Simulation summary

formula; symmetry; theory; remark; result
triclinic F4N2Nb; P-1, triclinic; r2SCAN+D3(BJ); -; volume of the conventional unit cell (7 atoms) 116.1 Å³
Ti3AgN; Cmcm; DFT-r2SCAN; -; "conventional cell volume 284.6 Å³; number of atoms in the cell 20"
monoclinic CdMg5SSe2Te3; Cm, monoclinic; DFT-PBE; -; unit cell volume (24 atoms) 726.4 Å³
half-Heusler BiNiY; -; DFT-PBEsol; -; "unit cell volume 260.9 Å³; number of formula units Z 4"
tetragonal Ba2CrNbO2S4; I4/mmm, tetragonal; DFT-r2SCAN; not the ground state; "cell volume V 389.0 Å³; number of formula units Z 2"
Hf3TiC2S2; P-6m2; DFT-PBEsol; -; "unit cell volume (16 atoms) 223.5 Å³; volume per atom 13.97 Å³"
orthorhombic Al2CdGa2MgO8; Imm2, orthorhombic; DFT-PBEsol; -; "unit cell volume (28 atoms) 294.9 Å³; volume per atom 10.53 Å³"
tetragonal CuNb2; I4/mcm, tetragonal; DFT-r2SCAN; -; "unit cell volume 192.1 Å³; number of atoms in the cell 12"
β-MnS; F-43m, cubic; r2SCAN+rVV10; -; "unit-cell volume (8 atoms) 168.1 Å³; volume per atom 21.01 Å³"
RbCaBr3; Pnma; r2SCAN+rVV10; -; volume of the conventional unit cell (Z = 4) 682.8 Å³
ZnInGaTe2S2; P1; DFT-PBEsol; -; unit-cell volume (7 atoms) 184.4 Å³
tetragonal Pd2PtZr; P4/mmm, tetragonal; DFT-r2SCAN; -; "volume of the conventional unit cell (Z = 1) 64.43 Å³; volume per atom 16.11 Å³"
tetragonal As2Cd3Si2Te4; I-42d, tetragonal; r2SCAN+rVV10; -; "unit cell volume 1266 Å³; number of atoms in the cell 44"
monoclinic CN2NbTa2; Pm, monoclinic; DFT-PBE; -; cell volume (Z = 1) 70.75 Å³
tetragonal HfNi2Si2; I4/mmm, tetragonal; SevenNet-0 (machine-learned potential); -; unit cell volume (Z = 2) 135.9 Å³
orthorhombic As2Bi2Nb3Ta; Pmm2, orthorhombic; DFT-PBE; -; "unit cell volume 167.1 Å³; number of formula units Z 1"
orthorhombic Ru6YZr5; Cmmm, orthorhombic; DFT-r2SCAN; -; "unit cell volume (Z = 2) 423.8 Å³; volume per atom 17.66 Å³"
orthorhombic NbPd3Te3; Pnma, orthorhombic; r2SCAN+rVV10; -; unit cell volume (Z = 4) 602.0 Å³
orthorhombic AgPt3; Pmm2, orthorhombic; HISS; -; "unit-cell volume (Z = 1) 62.21 Å³; volume per atom 15.55 Å³"
beta-O2Pb; -; r2SCAN+rVV10; -; volume of the conventional unit cell (6 atoms) 83.76 Å³
HfPd2Au; I4/mmm; DFT-r2SCAN; -; "unit cell volume 131.8 Å³; number of atoms in the cell 8"
rhombohedral Al2As3In5P4; R3m, rhombohedral; DFT-r2SCAN; -; conventional cell volume (hexagonal axes, 42 atoms) 1062 Å³
orthorhombic AlNi6Ti5; Immm, orthorhombic; DFT-r2SCAN; -; unit cell volume (24 atoms) 312.8 Å³
3C-SiC; F-43m; PET-OMat-S+D3(BJ) (machine-learned potential); -; "unit cell volume 82.04 Å³; number of formula units Z 4; volume per atom 10.26 Å³"
tetragonal GeO4Zr; P4/nbm, tetragonal; DFT-PBEsol; -; "volume of the conventional unit cell 122.8 Å³; number of atoms in the cell 12; volume per atom 10.24 Å³"
IrSeBr; Pmmn; r2SCAN+rVV10; -; "unit cell volume 139.4 Å³; number of formula units Z 2; volume per atom 23.23 Å³"
hexagonal NTa; P63/mmc, hexagonal; DFT-r2SCAN; -; "conventional cell volume 42.39 Å³; number of formula units Z 2; volume per atom 10.60 Å³"
rhombohedral GePb9; R3m, rhombohedral; HISS; -; "unit cell volume (hexagonal axes) 1165 Å³; number of atoms in the cell 30"
hexagonal PdS2V; P-6m2, hexagonal; OFR2; -; unit-cell volume (Z = 1) 62.36 Å³
tetragonal PdSrTe; I41md, tetragonal; DFT-PBEsol; -; cell volume V (Z = 4) 315.5 Å³
orthorhombic Ag3Pd3Sn2; Pmm2, orthorhombic; PET-OMat-S (machine-learned potential); -; cell volume (Z = 1) 141.6 Å³
tetragonal GeRu2Ti; P4/mmm, tetragonal; DFT (LDA); -; "cell volume V 53.32 Å³; number of formula units Z 1"